Computed values

## GaV$_2$C in R$\bar{3}$m, #166
PET-MAD-S 1.6 (machine-learned potential) results
cell volume V (hexagonal axes): 142.5 Å³
number of formula units Z: 3

## ReThSi in P4/nmm, #129
PBE results
cell volume V: 125.8 Å³
number of atoms in the cell: 6
volume per atom: 20.97 Å³

## IrMgRbCl$_6$ in P312, #149
SCAN+rVV10 results
cell volume V: 247.0 Å³
number of formula units Z: 1
volume per atom: 27.44 Å³

## LiCrO2 in I41/amd
r2SCAN results
cell volume V: 135.2 Å³
number of formula units Z: 4
volume per atom: 8.450 Å³

## LaBO$_3$ in P2$_1$3, #198
r2SCAN results
cell volume V (20 atoms): 281.0 Å³

## Au$_4$RbCs$_3$O$_4$ in Imm2, #44
HSE06 results
cell volume V: 646.4 Å³
number of atoms in the cell: 24

## Zn$_2$CsAs$_2$ in I4/mmm, #139
r2SCAN+rVV10 results
cell volume V (10 atoms): 250.3 Å³

## InZn$_2$AgTe$_4$ in I$\bar{4}$, #82
r2SCAN results
cell volume V: 498.4 Å³
number of formula units Z: 2

## FeCoNb$_2$S$_2$ in Pm, #6
PET-OMat-S (machine-learned potential) results
cell volume V (6 atoms): 90.67 Å³
volume per atom: 15.11 Å³

## NaHS in I4mm
SCAN results
cell volume V (Z = 2): 110.3 Å³

## Mg3Ni5PdSb3 in Imm2
r2SCAN results
cell volume V (Z = 2): 354.6 Å³

## K$_2$Te$_3$ in Pnma, #62
LDA results
cell volume V: 701.5 Å³
number of atoms in the cell: 20

## NiPt$_2$Co in Pmmm, #47
MACE-MPA-0 (machine-learned potential) results
cell volume V (Z = 1): 54.06 Å³
volume per atom: 13.51 Å³

## AlPdPt$_2$ in Fmmm, #69
SOGGA results
cell volume V: 456.9 Å³
number of formula units Z: 8

## BaAu2P4 in Fddd
r2SCAN results
cell volume V (56 atoms): 1305 Å³
volume per atom: 23.31 Å³

## In3Te in Pm-3m
r2SCAN+rVV10 results
cell volume V: 115.0 Å³
number of formula units Z: 1

## GaLuSc$_6$O in F$\bar{4}$3m, #216
rMS-RPBEl results
cell volume V (Z = 4): 776.7 Å³
volume per atom: 21.58 Å³

## Y$_4$SbTe$_3$ in Pm$\bar{3}$m, #221
r2SCAN+rVV10 results
cell volume V: 232.2 Å³
number of formula units Z: 1

## GeIBr in Pnma, #62
r2SCAN+rVV10 results
cell volume V (Z = 4): 388.7 Å³
volume per atom: 32.39 Å³

## NiLa$_2$As$_2$ in I4/mmm, #139
PBEsol results
cell volume V: 254.0 Å³
number of formula units Z: 2

## SiN$_2$H$_2$ in I$\bar{4}$2d, #122
r2SCAN results
cell volume V: 184.8 Å³
number of formula units Z: 4

## Pb$_2$Sn$_2$SeS$_3$ in I4/mmm, #139
PET-OMAD-S (machine-learned potential) results
cell volume V: 406.5 Å³
number of atoms in the cell: 16
volume per atom: 25.41 Å³

## perovskite MgKF$_3$ in Pm$\bar{3}$m, #221
PBEsol results
cell volume V: 63.26 Å³
number of atoms in the cell: 5

## NbMo2C2 in R-3m
PBEsol results
cell volume V (hexagonal axes, Z = 3): 176.5 Å³

## Cu$_3$Mo in Pmmn, #59
HISS results
cell volume V: 101.3 Å³
number of formula units Z: 2

## TlPt in P6$_3$/mmc, #194
r2SCAN results
cell volume V: 87.12 Å³
number of atoms in the cell: 4

## TiCo2Sn in P4/mmm
PET-OMat-S (machine-learned potential) results
cell volume V (4 atoms): 57.39 Å³

## SbNO in Cc, #9
SCAN+rVV10 results
cell volume V (Z = 4): 231.9 Å³

## PdTeSe in Pmn21
MACE-MPA-0 (machine-learned potential) results
cell volume V: 141.1 Å³
number of formula units Z: 2

## AlB2-type YB$_2$
rSCAN results
cell volume V (Z = 1): 36.14 Å³

## CsAgPuSeS2 in P21/m
r2SCAN+rVV10 results
cell volume V (12 atoms): 348.2 Å³

## Ir$_5$RuMoTi in Pmm2, #25
PBEsol results
cell volume V (Z = 1): 112.7 Å³
volume per atom: 14.08 Å³